First-principles data

At the PBEsol+DMFT level, Ni<sub>3</sub>O (P6<sub>3</sub>22, #182) shows a linear specific heat coefficient γ of 39.832 mJ/(mol K²).

According to r²SCAN, Ba<sub>4</sub>Nb<sub>2</sub>O<sub>9</sub> (P6<sub>3</sub>/m, #176) has a phonon entropy S<sub>ph</sub>(50 K) of 54 J/(mol K), a phonon entropy S<sub>ph</sub>(100 K) of 142 J/(mol K), a phonon entropy S<sub>ph</sub>(200 K) of 296 J/(mol K), a phonon entropy S<sub>ph</sub>(298 K) of 410 J/(mol K), a phonon entropy S<sub>ph</sub>(600 K) of 645 J/(mol K) and a phonon entropy S<sub>ph</sub>(1000 K) of 830 J/(mol K).

According to r²SCAN, Sr<sub>3</sub>Pd<sub>7</sub>In<sub>2</sub> (R-3m, #166) has an E<sub>hull</sub> of 31 meV atom⁻¹, a cohesive energy (E<sub>coh</sub>) of 3.90 eV atom⁻¹, a DOS at the Fermi level of 0.40 per eV per atom, a band value of the electronic specific heat coefficient of 11.3 mJ/(mol K²) and a calculated density of 8.25 g/cc.

Experiment gives GaTe (C2/m) a heat capacity of 11.816 cal/(mol K) (298 K). At the r²SCAN level, NaCl-type GaTe shows a constant-volume heat capacity (Cv, 50 K) of 29.0 J/(mol K), a constant-volume heat capacity (Cv, 100 K) of 43.0 J/(mol K), a constant-volume heat capacity (Cv, 200 K) of 48.0 J/(mol K), a constant-volume heat capacity (Cv, 298 K) of 49.0 J/(mol K), a constant-volume heat capacity (Cv, 600 K) of 49.6 J/(mol K) and a constant-volume heat capacity (Cv, 1000 K) of 49.8 J/(mol K).

According to r²SCAN, Al2 Au2 Ce1 (P4/nmm, tetragonal) has a constant-volume heat capacity (Cv, 50 K) of 51.0 J/(mol K), a constant-volume heat capacity (Cv, 100 K) of 83.5 J/(mol K), a constant-volume heat capacity (Cv, 200 K) of 109.5 J/(mol K), a constant-volume heat capacity (Cv, 298 K) of 117.5 J/(mol K), a constant-volume heat capacity (Cv, 600 K) of 123.0 J/(mol K) and a constant-volume heat capacity (Cv, 1000 K) of 124.0 J/(mol K).

At the PBEsol+DMFT level, RuIrGa2 (P4/mmm) shows a linear specific heat coefficient γ of 2.848 mJ/(mol K²).

At the GGA-PBEsol level, Nb<sub>6</sub>IrPt (Pm-3, #200) shows a directionally averaged linear coefficient of thermal expansion (CTE) at 300 K of 5.937 10⁻⁶/K, a Grüneisen γ(300 K) of 1.732, a C<sub>p</sub> at 300 K of 195.92 J/(mol K) and an entropy S at T = 298.15 K of 274.24 J/(mol K).

According to r²SCAN, Y2Ni (Pnma) has an E<sub>hull</sub> of 26 meV atom⁻¹, a cohesive energy (E<sub>coh</sub>) of 4.53 eV atom⁻¹, a DOS at the Fermi level of 1.07 per eV per atom, a band value of the electronic specific heat coefficient of 7.56 mJ/(mol K²) and a calculated density of 5.54 g/cc.